First-principles data

Task: estimate the TM result for orthorhombic Ru6Al5Si in Cmmm (remark: doubtful: it includes the strain energy of another functional's geometry).
Answer: formation energy from the elements -0.7 eV atom⁻¹

Task: estimate the r²SCAN result for tetragonal LaYAgAl in P4mm.
Answer: formation energy from the elements -0.4 eV atom⁻¹

Task: estimate the SCAN+rVV10 result for tetragonal Ag2ZnGeTe4 in I-4.
Answer: formation energy from the elements -0.1 eV atom⁻¹

Task: estimate the r²SCAN result for triclinic Ca2PbHfSi2O10 in P-1.
Answer: formation energy from the elements -2.9 eV atom⁻¹

Task: estimate the r²SCAN result for tetragonal Ba6ZnIn2 in P4_2/mnm.
Answer: formation energy from the elements -0.3 eV atom⁻¹

Task: estimate the r2SCAN+rVV10 result for monoclinic OsSbTe in P2_1/c.
Answer: formation energy from the elements -0.1 eV atom⁻¹

Q: What does r2SCAN+rVV10 give for tetragonal Na2BiSbSe4 in I-4m2?
A: The formation energy from the elements is -0.8 eV atom⁻¹.

Q: What does r²SCAN give for tetragonal Zr4WN4 in I4/m?
A: The formation energy from the elements is -1.5 eV atom⁻¹.

Q: What does r²SCAN give for monoclinic LaMg3Ir in P2_1/m?
A: The formation energy from the elements is -0.4 eV atom⁻¹.

Task: estimate the r2SCAN+rVV10 result for monoclinic NaAg2TcF8 in P2/m.
Answer: formation energy from the elements -2.1 eV atom⁻¹

Q: What does GGA-PBEsol give for rhombohedral Li2RuBr6 in R-3 (remark: doubtful: it includes the strain energy of another functional's geometry)?
A: The formation energy from the elements is -1.0 eV atom⁻¹.

Q: What does PET-MAD-S 1.6 (machine-learned potential) give for orthorhombic ordered Ga0.75Al0.25P0.75As0.25 in Pmm2?
A: The formation energy from the elements is -0.5 eV atom⁻¹.

Q: What does GGA-PBEsol give for tetragonal BaMn2Ge2 in I4/mmm (FM ordering)?
A: The formation energy from the elements is -0.2 eV atom⁻¹.

Task: estimate the r²SCAN result for monoclinic La3Re2O10 in C2/m.
Answer: formation energy from the elements -2.9 eV atom⁻¹

Q: What does r2SCAN+rVV10 give for trigonal RbAgSeCl6 in P312?
A: The formation energy from the elements is -0.9 eV atom⁻¹.

Q: What does r²SCAN give for rhombohedral CaAuH3 in R3m?
A: The formation energy from the elements is -0.3 eV atom⁻¹.

Q: What does rev-vdW-DF2 give for trigonal Bi2SbTe3 in P-3m1?
A: The formation energy from the elements is -0.2 eV atom⁻¹.

Q: What does r²SCAN give for orthorhombic YPtSn in Pnma?
A: The formation energy from the elements is -1.2 eV atom⁻¹.

Task: estimate the r²SCAN result for cubic ScNi4Co in F-43m.
Answer: formation energy from the elements -0.2 eV atom⁻¹

Q: What does PET-OMat-S (machine-learned potential) give for tetragonal Mg3IrAu2 in P4/mmm?
A: The formation energy from the elements is -0.5 eV atom⁻¹.

Q: What does OFR2 give for rhombohedral Ca2N in R-3m?
A: The formation energy from the elements is -0.8 eV atom⁻¹.

Task: estimate the GGA-PBEsol result for monoclinic Na2CdGe2Se6 in Cc.
Answer: formation energy from the elements -0.6 eV atom⁻¹

Q: What does SCAN+rVV10 give for orthorhombic BaTiP2 in Cmcm?
A: The formation energy from the elements is -1.2 eV atom⁻¹.

Q: What does r2SCAN+U give for monoclinic LaMnTeO6 in C2/c?
A: The formation energy from the elements is -2.3 eV atom⁻¹.